Simulation summary

Cr3Ga9C5 in Amm2; DFT-PBE; cell volume: 467.5 Å³; number of atoms in the cell: 34
Li3PO4 in I-42m; DFT-PBEsol; cell volume: 154.0 Å³; number of atoms in the cell: 16
Mg2Cd2HgSe5 in Imm2; DFT-r2SCAN; cell volume (20 atoms): 558.0 Å³
2H-SiC in P63mc; DFT (LDA); cell volume: 40.57 Å³; number of atoms in the cell: 4
AlGeTe in R-3m; r2SCAN+D4; cell volume (hexagonal axes): 509.2 Å³; number of atoms in the cell: 18
AlSiTe3 in P-31m; r2SCAN+rVV10; cell volume: 292.6 Å³; number of atoms in the cell: 10
Si3CN4 in Pm; DFT-r2SCAN; cell volume: 84.76 Å³; number of atoms in the cell: 8
RhPdSn in Pnma; DFT-r2SCAN; cell volume: 195.0 Å³; number of formula units Z: 4